Simulation summary

compound	symmetry	case	functional	remark	result
Dy2OS2	Pnma, No. 62	sulfur vacancy, Wyckoff 4c, x = 0.4, y = 0.25, z = 0.01	r²SCAN with HSE06 band edges	further charges may be stable; 4f levels left out	(+2/+1) defect level above the top of the valence band 2.02 eV; (+2/+1) defect level below the bottom of the conduction band 1.11 eV; (+1/0) defect level above the top of the valence band 2.74 eV; (+1/0) defect level below the bottom of the conduction band 0.39 eV
WLi4O5	P-1, No. 2	interstitial lithium	DD-RSH-CAM	further charges may be stable	(+1/0) defect level above the top of the valence band 5.26 eV; (+1/0) defect level below the bottom of the conduction band 1.38 eV
monoclinic Cu2GeS3	Cc	interstitial Cu	r²SCAN with HSE06 band edges	further charges may be stable	(+1/-1) defect level above the top of the valence band 1.18 eV; (+1/-1) defect level below the bottom of the conduction band 0.02 eV
VMgBiO5	P2_1/c, No. 14	chromium-for-magnesium substitution	r²SCAN with HSE06 band edges	further charges may be stable	(+3/+2) defect level above the top of the valence band 0.39 eV; (+3/+2) defect level below the bottom of the conduction band 4.01 eV; (+2/+1) defect level above the top of the valence band 0.98 eV; (+2/+1) defect level below the bottom of the conduction band 3.41 eV; (+1/0) defect level above the top of the valence band 3.58 eV
LaSeF	P6_3/mmc, No. 194	bromine-for-selenium substitution	r²SCAN with HSE06 band edges	further charges may be stable	(+1/0) defect level above the top of the valence band 2.61 eV; (+1/0) defect level below the bottom of the conduction band 0.02 eV
Ga4MgO7	C2/c, No. 15	gallium-on-magnesium antisite defect	r²SCAN with HSE06 band edges	further charges may be stable	(+1/0) defect level above the top of the valence band 4.47 eV; (+1/0) defect level below the bottom of the conduction band 0.04 eV
Y2K5Si4O13F	P2_1/m, No. 11	hydrogen in an interstitial position	HSE	-	(+1/-1) defect level above the top of the valence band 4.20 eV; (+1/-1) defect level below the bottom of the conduction band 1.97 eV
GaP	-	complex formed by a magnesium-for-gallium substitution and a magnesium-for-gallium substitution	HSE	-	(-1/-2) defect level above the top of the valence band 0.37 eV; (-1/-2) defect level below the bottom of the conduction band 1.87 eV
beta-NaFeO2-type CdGeN2	-	cadmium-on-germanium antisite defect	r²SCAN with HSE06 band edges	further charges may be stable	(-1/-2) defect level above the top of the valence band 1.80 eV; (-1/-2) defect level below the bottom of the conduction band 0.47 eV
γ-Mg2GeO4	-	antimony-for-germanium substitution	r²SCAN with HSE06 band edges	-	(+1/0) defect level above the top of the valence band 3.75 eV; (+1/0) defect level below the bottom of the conduction band 1.47 eV; (0/-1) defect level above the top of the valence band 4.55 eV; (0/-1) defect level below the bottom of the conduction band 0.67 eV
Al3AgAs2Se2	P-4m2, No. 115	aluminum vacancy, 2f position, fractional coordinates 0.5, 0.5, 0.26	r²SCAN with HSE06 band edges	-	(+2/+1) defect level above the top of the valence band 0.03 eV; (+2/+1) defect level below the bottom of the conduction band 2.04 eV; (+1/-1) defect level above the top of the valence band 0.52 eV; (+1/-1) defect level below the bottom of the conduction band 1.54 eV; (-1/-2) defect level above the top of the valence band 0.88 eV; (-1/-2) defect level below the bottom of the conduction band 1.18 eV
SrS3	Aea2	interstitial H	r²SCAN+rVV10 with HSE06 band edges	-	(0/-1) defect level above the top of the valence band 0.30 eV; (0/-1) defect level below the bottom of the conduction band 1.73 eV
Cu2InGaS4	I-4	Si on Ga's site	HSE	-	(+1/0) defect level above the top of the valence band 1.65 eV; (+1/0) defect level below the bottom of the conduction band 0.02 eV
marcasite-type RuTe2	Pnnm, No. 58	fluorine-for-tellurium substitution	r²SCAN with HSE06 band edges	-	(+1/0) defect level above the top of the valence band 0.14 eV; (+1/0) defect level below the bottom of the conduction band 0.94 eV; (0/-1) defect level above the top of the valence band 0.38 eV; (0/-1) defect level below the bottom of the conduction band 0.69 eV
InSb	-	interstitial indium	HSE	-	(+1/0) defect level above the top of the valence band 0.36 eV; (+1/0) defect level below the bottom of the conduction band 0.00 eV
a-O-In-Ga-Zn (14.3 at.% In, 14.3 at.% Ga and 14.3 at.% Zn, balance O)	-	W atom occupying a Ga site (W(Ga)), site-to-site average	r²SCAN	the same calculation in HSE06 failed its lab check; a learned potential made the glass; only 3 of 6 sites gave a value	(+2/+1) defect level above the top of the valence band 1.65 eV
Ga3Sr3SbSi2O14	P321, No. 150	germanium-for-antimony substitution	r²SCAN with HSE06 band edges	further charges may be stable	(0/-1) defect level above the top of the valence band 1.85 eV; (0/-1) defect level below the bottom of the conduction band 3.66 eV
BaMgAsF	P4/nmm	O on As's site	r²SCAN with HSE06 band edges	-	(+1/0) defect level above the top of the valence band 2.02 eV; (+1/0) defect level below the bottom of the conduction band 0.18 eV
Mg3Rb4H10	Cmce, No. 64	scandium-for-magnesium substitution, site (0, 0.12, 0.84), multiplicity 8, Wyckoff letter f	HSE	-	(+1/0) defect level above the top of the valence band 2.92 eV; (+1/0) defect level below the bottom of the conduction band 1.54 eV; (0/-1) defect level above the top of the valence band 4.27 eV; (0/-1) defect level below the bottom of the conduction band 0.20 eV
Ba2ScO3F	I4mm	F vacancy	HSE	-	(+1/0) defect level above the top of the valence band 3.16 eV; (+1/0) defect level below the bottom of the conduction band 1.87 eV; (0/-1) defect level above the top of the valence band 4.42 eV; (0/-1) defect level below the bottom of the conduction band 0.62 eV
CaSeO4	I4_1/a, No. 88	cobalt-for-calcium substitution	r²SCAN with HSE06 band edges	further charges may be stable	(-2/-3) defect level above the top of the valence band 5.54 eV
ordered Mg0.5Zn0.5Se	I-42d, No. 122	terbium-for-zinc substitution	r²SCAN+rVV10 with HSE06 band edges	further charges may be stable; 4f levels left out	(+1/-1) defect level above the top of the valence band 2.93 eV; (+1/-1) defect level below the bottom of the conduction band 0.13 eV
ScYO3	Pnma, No. 62	zirconium-for-yttrium substitution	r²SCAN with HSE06 band edges	-	(+1/0) defect level above the top of the valence band 5.04 eV; (+1/0) defect level below the bottom of the conduction band 1.29 eV; (0/-1) defect level above the top of the valence band 5.32 eV; (0/-1) defect level below the bottom of the conduction band 1.01 eV; (-1/-2) defect level above the top of the valence band 5.65 eV; (-1/-2) defect level below the bottom of the conduction band 0.68 eV
defect chalcopyrite ZnGa2Te4	I-4	Zn on Ga's site, site 2c at 0 0.5 0.25	HSE	-	(0/-1) defect level above the top of the valence band 0.05 eV; (0/-1) defect level below the bottom of the conduction band 1.76 eV
BN	F-43m, No. 216	complex formed by a carbon-for-boron substitution and the nitrogen vacancy	r²SCAN	C_B–v_N can rearrange into a lower defect; at or just beyond a band edge in HSE06	(+3/+2) defect level above the top of the valence band -0.68 eV
layered NbLiO2	-	oxygen vacancy	DD-RSH-CAM	-	(0/-1) defect level above the top of the valence band 1.81 eV; (0/-1) defect level below the bottom of the conduction band 0.77 eV; (-1/-2) defect level above the top of the valence band 2.38 eV
InP	-	complex formed by a cadmium-for-indium substitution and a phosphorus-on-indium antisite defect	r²SCAN	-	(+1/0) defect level above the top of the valence band 0.93 eV; (0/-1) defect level above the top of the valence band 1.06 eV
2H-WS2	P63/mmc	interstitial Al	DD-RSH-CAM	further charges may be stable	(+3/+2) defect level above the top of the valence band 0.06 eV; (+3/+2) defect level below the bottom of the conduction band 1.56 eV; (+2/+1) defect level above the top of the valence band 0.39 eV; (+2/+1) defect level below the bottom of the conduction band 1.23 eV; (+1/0) defect level above the top of the valence band 1.54 eV; (+1/0) defect level below the bottom of the conduction band 0.08 eV
Be2SeS	I-42d	Be vacancy	r²SCAN with HSE06 band edges	further charges may be stable	(-1/-2) defect level above the top of the valence band 1.78 eV; (-1/-2) defect level below the bottom of the conduction band 1.92 eV
Lu3ScO6	R-3	Cl on O's site, site 18f at 0.03 0.21 0.4	r²SCAN with HSE06 band edges	-	(+1/0) defect level above the top of the valence band 4.97 eV; (+1/0) defect level below the bottom of the conduction band 0.98 eV
Cd2HgS3	Cmc2_1, No. 36	iron-for-cadmium substitution	r²SCAN+rVV10 with HSE06 band edges	further charges may be stable	(+1/0) defect level above the top of the valence band 1.06 eV; (+1/0) defect level below the bottom of the conduction band 0.55 eV
WSr3N4	Pmn2_1, No. 31	tungsten-on-strontium antisite defect, Wyckoff 4b, (x, y, z) = (0.24, 0.33, 0.5)	HSE	further charges may be stable	(+4/+3) defect level above the top of the valence band 1.16 eV; (+4/+3) defect level below the bottom of the conduction band 1.97 eV; (+3/+2) defect level above the top of the valence band 1.28 eV; (+3/+2) defect level below the bottom of the conduction band 1.85 eV; (+2/+1) defect level above the top of the valence band 2.22 eV; (+2/+1) defect level below the bottom of the conduction band 0.91 eV